Simulation summary

Crystal, Space group, Theory, Electron effective mass [electron masses]
beta-Zr2O(PO4)2, -, r²SCAN, 2.00
Cs2Li4SbAs, Pmm2, r2SCAN+rVV10, 0.29